MoTaN2 [No. 194] / r2SCAN / density of states within about 0.2 eV of the Fermi level: 0.249 states/eV per atom